Simulation summary

[HSE12] MgSiPAs, thin film exposing the (010) face, ~8 Å slab cut parallel to {110} of the tetragonal parent structure, with Sb occupying the outermost As sites: ionisation energy = 5.6 eV
[DFT (r2SCAN)] NbP2S8 (101) (space group P-4n2, No. 118), terminated by a half-occupied layer of S, with S beneath, from the bulk band edges: surface ionisation energy = 6.0 eV
[hybrid DFT (HSE06)] ordered GeTe0.5Se0.5 (100) (space group Pmc2_1, No. 26), GeSe-terminated, with GeTe beneath, from the bulk band edges: surface ionisation energy = 4.8 eV
[DFT (r2SCAN)] Cu2MoO5 (10-1) (space group C2/m, No. 12), O-terminated, with O beneath, from the bulk band edges: surface ionisation energy = 6.8 eV
[DFT (r2SCAN)] KYO2 (10-14) (space group R-3m, No. 166): surface ionisation energy = 4.1 eV